ScIn2NpO8 (space group Cmmm) was studied in r2SCAN, where its scandium 3d occupation number per atom equals 1.1, its centre of gravity of the occupied Sc 3d states with respect to the top of the valence band equals -2.48 eV, its indium 5s occupation number per atom equals 0.5, its centre of gravity of the occupied In 5s states with respect to the top of the valence band equals -4.83 eV, its indium 5p occupation number per atom equals 0.7 and its centre of gravity of the occupied In 5p states with respect to the top of the valence band equals -3.22 eV.
Within r²SCAN+rVV10, I4/mmm RbAgO(100) on Fd-3m Si(111), fit 2 is found to have a shortest interfacial contact distance of 1.59 Å.
Ag2HgSiO4 (space group Fmm2) was studied in r²SCAN+SOC (remark: The undoped crystal's own electrons and holes change the coefficient by 10 μV/K or more up to 10²⁰ per cm³ at 300 K, up to 10²¹ at 600 K and up to 10²¹ at 900 K, and the second set's often at heavier doping and lower temperature too. Those values, of which some even have their sign reversed, hang on the gap, and on giving electrons and holes the same relaxation time. r2SCAN usually makes a gap too narrow. HSE06 gives these bands a gap of 1.09 eV), where its Seebeck coefficient along a at zero doping and T = 300 K equals -64 μV/K, its Seebeck coefficient along a at zero doping and T = 600 K equals -64 μV/K, its Seebeck coefficient along a at zero doping and T = 900 K equals -74 μV/K, its Seebeck coefficient along b at zero doping and T = 300 K equals -96 μV/K, its Seebeck coefficient along b at zero doping and T = 600 K equals -85 μV/K and its Seebeck coefficient along b at zero doping and T = 900 K equals -87 μV/K.
CuInTiTe3 (space group P21/m) was studied in r²SCAN+rVV10, where its density of states at the Fermi level with spin-orbit coupling equals 0.12 per eV per atom.
Within r²SCAN+rVV10, Ca2GeO4 (010) [Pnma]/LaAlO3 (110) [Pm-3m] is found to have a work of interfacial separation of 1.73 J/m^2, a shortest interfacial contact distance of 1.97 Å and a dipole-induced potential shift at the interface of -1.53 eV.
Within r²SCAN+U, the neutral O vacancy in SrV2(P2O7)2 (space group P-1) (2i, frac. coords. 0.2 0.44 0.65, μ_O at the O-rich limit) is found to have a change in total magnetization of 0.0 μB.
Within HSE06, a Si–Ta defect pair (Si_Hf–Ta_Hf) in hafnium oxide (space group Pca21) (remark: the host may rearrange around Si_Hf–Ta_Hf(+3)) is found to have a transition level ε(3+/2+) measured from the VBM of 0.35 eV and a transition level ε(3+/2+) measured down from the CBM of 5.73 eV.
ScHf2B6 (space group P6/mmm) was studied in HSE06 (remark: doubtful: it includes the strain energy of another functional's geometry), where its enthalpy of formation equals -1.05 eV per atom.
Within r²SCAN+rVV10, CsYCdTe3 (space group Cmcm) is found to have a √⟨u_a²⟩ of Cd at 298 K of 0.128 Å, a root-mean-square displacement of cadmium atoms along b at 298 K of 0.154 Å, an rms displacement of Cd along c at 298 K of 0.117 Å, a √⟨u_a²⟩ of Te at 298 K of 0.115 Å, a root-mean-square displacement of tellurium atoms along b at 298 K of 0.126 Å and an rms displacement of Te along c at 298 K of 0.115 Å.
CuGe3Si (space group R-3m) was studied in r2SCAN, where its enthalpy of formation equals 0.01 eV per atom.
Within PBEsol, V4NiPd (space group Cmmm) (biaxial ε∥ = -3%, (001) plane) is found to have a lowest Γ-point phonon frequency excluding acoustic modes (imaginary reported as negative) of 125.2 cm⁻¹.
Within PBEsol, InGa4PAs4 (space group R3m) is found to have a lowest Γ-point phonon frequency excluding acoustic modes (imaginary reported as negative) of 37.58 cm⁻¹.
Fm-3m Ni(100) on I-42d MgGeP2(001) was studied in r²SCAN+rVV10 with HSE06 band edges (remark: this method failed a lab check: a barrier's change between two metals on one substrate), where its n-type Schottky barrier equals 1.33 eV and its p-type Schottky barrier equals 0.75 eV.
Within r2SCAN, Li2CaZnF6 (space group R3) is found to have a ΔE_hull of 50 meV atom⁻¹, an atomisation energy per atom of 4.47 eV per atom and a volumetric mass density of 3.50 g/cm³.
Within r²SCAN+D3(BJ)-ATM, C4H6N4O3Se2 (space group P-1) (biaxial ε∥ = -0.8%, (100) plane) (remark: doubtful) is found to have a hole effective mass (harmonic mean over directions) of 6.079 m_0.
Within r²SCAN+rVV10, Ca3CdSe4 (space group P4/mmm) is found to have a minimum Cd–Se interatomic distance of 2.86 Å and a minimum Ca–Se interatomic distance of 2.88 Å.